r2SCAN+rVV10 gives ZrTiSe3Te in Cm (at 1.5 GPa) a maximum first-shell bond length around selenium of 2.669 Å and a relative change in volume ΔV/V0 of -4.310 %.